DFT results

With BLYP, we obtain for Sc6IrRuPt4 [#12] (remark: doubtful: it includes the strain energy of another functional's geometry) an energy relative to the composition-weighted average of Sc3RuPt2 and Sc3IrPt2 in their P-3m1 forms of -1.913 meV atom⁻¹.